Simulation summary

Within anisotropic Eliashberg theory in r2SCAN, yttrium copper silicide (Y2CuSi3) [P-6m2, No. 187] (spin-orbit: if heavy) is found to have an anisotropic Eliashberg Tc (r2SCAN, with any spin-orbit correction) of 0.9 K.